First-principles data

formula; symmetry; method; remark; result
Fe2PtCu; Pmmn; r2SCAN; -; volume of the conventional unit cell (Z = 2) 102.8 Å³
ZrGeO4; I-4m2; rigid-ion Morse (force field); doubtful: it relaxed to a cell whose proportions differ from the given one's by over 8%; volume of the conventional unit cell (12 atoms) 147.9 Å³
MgHfIrIn; F-43m; PBEsol; -; volume of the conventional unit cell (16 atoms) 278.8 Å³
Hf5Ga2N3; R-3m; PET-MAD-S 1.6 (machine-learned potential); -; "volume of the conventional unit cell (hexagonal axes, Z = 3) 440.0 Å³; volume per atom 14.67 Å³"
Fe2PtNi5; Pmmm; EAM (force field); -; "volume of the conventional unit cell 90.36 Å³; number of atoms in the cell 8"
TaSb2; I4/mmm; PBEsol; -; "volume of the conventional unit cell (Z = 2) 125.6 Å³; volume per atom 20.93 Å³"
GeBi2Te4; R-3m; rVV10; -; volume of the conventional unit cell (hexagonal axes, Z = 3) 712.2 Å³
PtAu3; P4/mmm; TPSS; -; "volume of the conventional unit cell (Z = 1) 67.51 Å³; volume per atom 16.88 Å³"
ordered K0.5Li0.5HO; Pm; PBE; -; volume of the conventional unit cell (6 atoms) 80.56 Å³
LaPdGaSi; Cmcm; HSE06; -; "volume of the conventional unit cell 327.8 Å³; number of formula units Z 4"
ThFe2Al; Pmma; r2SCAN; -; "volume of the conventional unit cell 145.4 Å³; number of atoms in the cell 8"
ScAgLiAl; F-43m; HSE06; -; volume of the conventional unit cell (16 atoms) 270.9 Å³
D022-TiGa3; -; r2SCAN; -; "volume of the conventional unit cell 123.5 Å³; number of atoms in the cell 8"
Pd2InSn; P4/mmm; WC; -; "volume of the conventional unit cell 70.76 Å³; number of atoms in the cell 4"
ScZr4N4; I4/m; r2SCAN; -; volume of the conventional unit cell (18 atoms) 241.2 Å³
IrS2; Pa-3; r2SCAN; -; "volume of the conventional unit cell 187.1 Å³; number of atoms in the cell 12"
Ca8IrAu2; Cm; r2SCAN; -; "volume of the conventional unit cell 693.2 Å³; number of atoms in the cell 22"
orthorhombic Pb2Sb2O7; Ima2; r2SCAN; -; volume of the conventional unit cell (44 atoms) 620.8 Å³
ScGaO3; R3c; PBEsol; -; volume of the conventional unit cell (hexagonal axes, Z = 6) 318.5 Å³
trigonal Te; P3121; PBE+D3; -; "volume of the conventional unit cell 99.41 Å³; number of atoms in the cell 3"
YRhP; Pnma; r2SCAN; -; "volume of the conventional unit cell 205.7 Å³; number of formula units Z 4"
Sn2SeTe; R-3m; r2SCAN; -; "volume of the conventional unit cell (hexagonal axes) 356.5 Å³; number of formula units Z 3"
Cd5Se4Te; R3m; r2SCAN; -; "volume of the conventional unit cell (hexagonal axes) 903.5 Å³; number of formula units Z 3"
perovskite BiCu3Fe4O12; -; r2SCAN; -; "volume of the conventional unit cell 392.8 Å³; number of formula units Z 2"
Cd4HgS4Te; Cm; SevenNet-0+D3(BJ) (machine-learned potential); -; "volume of the conventional unit cell 539.1 Å³; number of formula units Z 2; volume per atom 26.96 Å³"
BaZn3Al4; P4/mmm; r2SCAN; -; "volume of the conventional unit cell 161.5 Å³; number of formula units Z 1; volume per atom 20.19 Å³"
BaWF6; P312; PBEsol; -; "volume of the conventional unit cell 154.6 Å³; number of atoms in the cell 8"
Co3RhIrPt; R3; r2SCAN; -; volume of the conventional unit cell (hexagonal axes, 18 atoms) 232.7 Å³
FePt2Ni; I4/mmm; r2SCAN; -; volume of the conventional unit cell (Z = 2) 108.1 Å³
MgCdZn2O4; I-4m2; r2SCAN; -; "volume of the conventional unit cell 170.7 Å³; number of formula units Z 2"
NaLaTe2; R-3m; r2SCAN+rVV10; -; volume of the conventional unit cell (hexagonal axes, 12 atoms) 411.2 Å³
Sn3PbO6; R3; PBEsol; -; "volume of the conventional unit cell (hexagonal axes) 534.5 Å³; number of atoms in the cell 30"